DFT results

At the DFT (PBEsol) level, ordered In₀.₅Al₀.₅N [P3m1] (+0.5% uniaxial strain along [0001]) shows a lowest optical phonon at the zone centre (negative if imaginary) of 142.4 cm⁻¹, a mean lattice thermal conductivity at 300 K of 86.55 W/(m K), a lattice thermal conductivity across the c axis at 300 K of 94.22 W/(m K), a lattice thermal conductivity along the c axis at 300 K of 71.19 W/(m K) and a mean lattice thermal conductivity at 300 K with a single isotope of each element of 87.41 W/(m K).
At the r2SCAN+rVV10 level, LuHI [R-3m] shows an energy of formation of -1.1 eV per atom.
At the PET-MAD-S 1.6 (machine-learned potential) level, MgSnF₆ (magnesium hexafluorostannate) [Fm-3m] shows a lowest optical phonon at the zone centre (negative if imaginary) of -54.21 cm⁻¹.
At the r2SCAN meta-GGA level, Nb₂GaSb₃ [P-4m2] shows a states at the Fermi level per eV per atom of its element (Nb 4d) of 0.54, a states at the Fermi level per eV per atom of its element (Ga 4s) of 0.010, a states at the Fermi level per eV per atom of its element (Ga 4p) of 0.059, a states at the Fermi level per eV per atom of its element (Sb 5s) of 0.007 and a states at the Fermi level per eV per atom of its element (Sb 5p) of 0.094.
According to vdW-DF-C09, HfSnS₄ [P3m1] (-1.5% biaxial strain in the (0001) plane) has an energy relative to the unstrained cell of 5.186 meV/atom and a mean in-plane stress, positive in tension of -2.532 GPa.
At the HSE06 hybrid DFT level, MgIn₂S₄ (magnesium indium sulfide) [Imma] (remark: in the model cell's axes, which needn't be the real crystal's) shows an elastic constant C11 of 129 GPa, an elastic constant C12 of 37.9 GPa, an elastic constant C13 of 64.2 GPa, an elastic constant C33 of 98.0 GPa, an elastic constant C44 of 42.0 GPa and an elastic constant C66 of 16.8 GPa.
At the r2SCAN with HSE06 band edges level, Ir vacancy in BiIrSe [P213] (in the growth that favours it most) (remark: further charges may be stable) shows a formation energy with Fermi level at valence band top (charge 0) of 2.40 eV, a formation energy with Fermi level at valence band top (charge -1) of 2.70 eV, a formation energy with Fermi level at valence band top (charge -2) of 3.15 eV and a formation energy with Fermi level at valence band top (charge -3) of 3.98 eV.
At the WC level, niobium gallium carbide MAX phase (+2.4% biaxial strain in the (11-20) plane) shows a density of states within about 0.2 eV of the Fermi level of 0.450 states/eV per atom, an energy relative to the unstrained cell of 17.59 meV/atom and a mean in-plane stress, positive in tension of 8.185 GPa.
According to HSE06 hybrid DFT, InAl₃N₃As [P3m1] has a density of states within about 0.2 eV of the Fermi level of 0.076 states/eV per atom.
At the HSE06 hybrid DFT level, ordered Mg₀.₇₅Hg₀.₂₅S [P-43m] shows a volume of 23 Å³ per atom.
According to HSEsol, ordered RbNa₂SbTe₀.₁₂₅Se₃.₈₇₅ [Cm] has an energy of formation of -0.9 eV per atom.
According to r2SCAN+rVV10, Na₂Mg₂BiAs [P4mm] has a quadrupole coupling size (Bi) of 188 MHz, a highest NQR line (Bi) of 31.3 MHz, a field gradient Vzz (As) of -2.66 ×10²¹ V/m², a field gradient's asymmetry (As) of 0.00, a quadrupole coupling size (As) of 20.0 MHz and a highest NQR line (As) of 9.99 MHz.